DFT results

When RbUI6 [C2/m] is calculated with r2SCAN+rVV10 shifted to the HSE06 gap, the refractive index at long wavelengths is 2.22, the electronic permittivity is 4.91, the refractive index at 589 nm is 2.71, the birefringence at long wavelengths is 0.042, the birefringence at 589 nm is 0.544 and the onset of direct absorption at 1 per μm is 1.80 eV.

We ran r2SCAN shifted to the HSE06 gap on hexagonal AlCoNd3S7 [No. 173] and found that its refractive index at long wavelengths is 2.47, its electronic permittivity is 6.12, its refractive index at 589 nm is 2.69, its birefringence at long wavelengths is 0.069, its birefringence at 589 nm is 0.323 and its onset of direct absorption at 1 per μm is 2.22 eV.

We ran r2SCAN+U shifted to the HSE06 gap on LiGa4VO8 [C2/m] and found that its refractive index at long wavelengths is 1.92, its electronic permittivity is 3.67, its refractive index at 589 nm is 1.95, its birefringence at long wavelengths is 0.078, its birefringence at 589 nm is 0.087 and its Abbe number is 37.

We ran r2SCAN+rVV10 shifted to the HSE06 gap on monoclinic C12H11NO3S2 [No. 4] and found that its refractive index at long wavelengths is 1.78, its electronic permittivity is 3.18, its refractive index at 589 nm is 1.84, its birefringence at long wavelengths is 0.255, its birefringence at 589 nm is 0.304 and its Abbe number is 18.

When rhombohedral ordered K0.2Na0.8Cl [No. 166] is calculated with r2SCAN shifted to the HSE06 gap, the refractive index at long wavelengths is 1.58, the electronic permittivity is 2.48, the refractive index at 589 nm is 1.59, the birefringence at long wavelengths is 0.002, the birefringence at 589 nm is 0.002 and the Abbe number is 49.

When monoclinic Fe2CdBr8 [No. 12] is calculated with r2SCAN+U+rVV10 shifted to the HSE06 gap, the refractive index at long wavelengths is 2.02, the electronic permittivity is 4.09, the refractive index at 589 nm is 2.19, the birefringence at long wavelengths is 0.148, the birefringence at 589 nm is 0.235 and the Abbe number is 5.5.